DFT results

Calculations on Zr2SnO2 (I4/mmm, no. 139) with r2SCAN meta-GGA yield a volume of the conventional unit cell (Z = 2) of 159.8 Å³.

Calculations on CdZnMo2O8 (P2) with DFT (PBEsol) yield a volume of the conventional unit cell of 139.4 Å³, a number of formula units Z of 1 and a volume per atom of 11.62 Å³.

With r²SCAN+rVV10, we obtain for α-SnO (P4/nmm, no. 129) a cell volume V (4 atoms) of 68.64 Å³ and a volume per atom of 17.16 Å³.

Calculations on Zn5Se2Te3 (R3m, no. 160) with PET-OMAD-S+D3(BJ) (machine-learned potential) yield a cell volume V (hexagonal axes) of 744.9 Å³ and a number of formula units Z of 3.

Calculations on Li2SiO3 (Cmc21) with AM05 yield a volume of the conventional unit cell (24 atoms) of 240.6 Å³ and a volume per atom of 10.02 Å³.

With DFT (PBEsol), we obtain for BaAu5 (P6/mmm, no. 191) a conventional cell volume of 128.1 Å³ and a number of atoms in the cell of 6.

Calculations on C8H10Cu2F4N4O2 (P21/c) with r²SCAN+rVV10 yield a unit cell volume of 542.4 Å³ and a number of atoms in the cell of 60.

Calculations on Sc5InGaN7 (R3m, no. 160) with DFT (PBEsol) yield a cell volume V (hexagonal axes) of 465.9 Å³ and a number of atoms in the cell of 42.